## Y3Rh2Sn7 (space group Cmmm)
r²SCAN results
absorption of a small sphere in water (400 to 700 nm): 14 μm²/μm³
absorption of a small sphere in water (700 to 1350 nm): 5.2 μm²/μm³

## SrCaMg (space group P4/nmm)
r²SCAN results
absorption of a small sphere in water (400 to 700 nm): 83 μm²/μm³
absorption of a small sphere in water (700 to 1350 nm): 5.3 μm²/μm³